DFT results

According to PBEsol+DMFT, Ag4 Al5 Ni1 (P3m1) (biaxial ε_∥ = -3%, (0001) plane) has an electronic specific-heat coefficient γ of 9.62 mJ/(mol K²).
At the PBEsol+DMFT level, Ni2 Sn3 (P-3m1) shows an electronic specific-heat coefficient γ of 6.610 mJ/(mol K²).
At the r2SCAN meta-GGA level, La5Ru3Al2 (I213) shows a hull distance of 0.0 meV per atom, an atomization energy per atom of 5.05 eV per atom, a total DOS at the Fermi energy of 0.64 per eV per atom, a band value of the electronic specific heat coefficient of 15.2 mJ/(mol K²) and a calculated density of 7.09 g cm⁻³.
According to r2SCAN+rVV10, Sb1 Si2 Te3 Y6 (C2/m) has a hull distance of 4 meV per atom, an atomization energy per atom of 5.24 eV per atom, a total DOS at the Fermi energy of 0.20 per eV per atom, a band value of the electronic specific heat coefficient of 5.6 mJ/(mol K²), a calculated density of 5.41 g cm⁻³ and a ΔE_f with SOC of -1.401 eV per atom.
According to PBEsol+DMFT, TiNbO4 (C2/m) has an electronic specific-heat coefficient γ of 6.414 mJ/(mol K²).
At the r2SCAN meta-GGA level, Pd6 Sn1 Ti5 (Immm) shows a hull distance of 45 meV per atom, an atomization energy per atom of 4.83 eV per atom, a total DOS at the Fermi energy of 0.72 per eV per atom, a band value of the electronic specific heat coefficient of 20.4 mJ/(mol K²), a calculated density of 8.70 g cm⁻³ and a ΔE_f with SOC of -0.553 eV per atom.
According to PBEsol+DMFT, Ag1 Cu1 Ti4 (P4/mmm) (in the Ti4AuAg lattice) has an electronic specific-heat coefficient γ of 11.520 mJ/(mol K²).
At the r2SCAN meta-GGA level, hexagonal RhB shows a hull distance of 0.0 meV per atom, an atomization energy per atom of 6.25 eV per atom, a total DOS at the Fermi energy of 0.13 per eV per atom, a band value of the electronic specific heat coefficient of 0.60 mJ/(mol K²) and a calculated density of 9.35 g cm⁻³.
At the r2SCAN meta-GGA level, Ba1 Cu3 Ni2 (Cmcm) shows a hull distance of 34 meV per atom, an atomization energy per atom of 3.82 eV per atom, a total DOS at the Fermi energy of 0.72 per eV per atom, a band value of the electronic specific heat coefficient of 10.14 mJ/(mol K²) and a calculated density of 7.48 g cm⁻³.
According to r2SCAN meta-GGA, ScZr2Ag (P4mm) has a hull distance of 50 meV per atom, an atomization energy per atom of 4.65 eV per atom, a total DOS at the Fermi energy of 0.75 per eV per atom, a band value of the electronic specific heat coefficient of 7.04 mJ/(mol K²) and a calculated density of 6.37 g cm⁻³.
According to PBEsol+DMFT, Co2 Ir12 Ni1 (I4/m) has an electronic specific-heat coefficient γ of 66.50 mJ/(mol K²).
At the r2SCAN meta-GGA level, Te1 Zr1 (P4/nmm) shows an absolute entropy at 298.15 K of 76.06 J/(mol K).
At the r2SCAN+rVV10 level, Ca4ScTe5 (I4/mmm) shows a hull distance of 50 meV per atom, an atomization energy per atom of 4.32 eV per atom, a total DOS at the Fermi energy of 0.26 per eV per atom, a band value of the electronic specific heat coefficient of 6.2 mJ/(mol K²), a calculated density of 4.62 g cm⁻³ and a ΔE_f with SOC of -1.755 eV per atom.
According to r2SCAN meta-GGA, C1 Pr1 Rh3 (Pm-3m) has a hull distance of 12 meV per atom, a total DOS at the Fermi energy of 0.14 per eV per atom, a band value of the electronic specific heat coefficient of 1.65 mJ/(mol K²) and a calculated density of 10.21 g cm⁻³.
At the r2SCAN meta-GGA level, Al3 C3 Ta4 Y2 (C2/c) shows a hull distance of 0.0 meV per atom, an atomization energy per atom of 6.80 eV per atom, a total DOS at the Fermi energy of 0.43 per eV per atom, a band value of the electronic specific heat coefficient of 12.0 mJ/(mol K²), a calculated density of 8.83 g cm⁻³ and a ΔE_f with SOC of -0.657 eV per atom.
According to r2SCAN meta-GGA, ordered Mg0.5Cd0.5Te (I-42d) has a frequency of the lowest Γ-point optical mode (negative values denote imaginary frequencies) of 42.97 cm^-1, an α_V/3 (300 K) of 5.171 ppm/°C, a mode-averaged Grüneisen parameter at T = 300 K of 0.525, a C_p at 300 K of 47.94 J/(mol K) and an absolute entropy at 298.15 K of 85.64 J/(mol K).